At the r2SCAN level, a (0001) slab of α-Si3N4 (3 N termination above Si3N, from the bulk band edges) shows a surface ionisation energy of 6.9 eV.
According to HSE06, the (001) surface of Pr3SbO7 (Cmcm) (ending in Pr2O3 over 2 O, from the bulk band edges) (remark: 4f levels left out) has a surface ionisation energy of 5.1 eV.
At the r²SCAN+SOC level, a (1 0 0) slab of monoclinic Y2Sc2AlN5 (C2/m) (t_film = 18.8 Å) shows a surface ionisation energy of 2.8 eV.
At the r2SCAN level, a (0 0 1) slab of tetragonal Nb2Rh2GaSb (I-42d) (2 Rh termination above Nb2GaSb, from the bulk band edges) shows a surface ionisation energy of 4.5 eV.